{"compound": "Hf2VS4Se2", "space_group": "Cm", "method": "MGGAC", "density of states N(E) averaged over approximately E_F ± 0.2 eV [states/eV per atom]": 0.160, "degree of spin polarisation around E_F [%]": 78.29, "largest atomic spin magnetic moment [Bohr magnetons]": 1.223}
{"compound": "Ta5Au", "space_group": "Cmmm", "method": "r²SCAN", "density of states N(E) averaged over approximately E_F ± 0.2 eV [states/eV per atom]": 0.891}